Computed values

With DFT (r2SCAN), we obtain for monoclinic IrYLa (space group C2/m, No. 12) a per-atom electron population of the occupied La(5d) states of 2.3, a lanthanum 5d band centre (filled states only, Fermi level at zero) of -1.92 eV, a per-atom electron population of the occupied La(4f) states of 0.2, a lanthanum 4f band centre (filled states only, Fermi level at zero) of -2.31 eV, a per-atom electron population of the occupied Y(4d) states of 2.1 and an yttrium 4d band centre (filled states only, Fermi level at zero) of -2.14 eV.

With DFT (r2SCAN), we obtain for triclinic La2SiO4CN2 (space group P-1, No. 2) a per-atom electron population of the occupied La(5d) states of 1.1, a DOS-weighted average of E − E_VBM over occupied La 5d states of -3.53 eV, a per-atom electron population of the occupied La(4f) states of 0.2, a DOS-weighted average of E − E_VBM over occupied La 4f states of -2.45 eV, a per-atom electron population of the occupied Si(3p) states of 0.8 and a DOS-weighted average of E − E_VBM over occupied Si 3p states of -4.57 eV.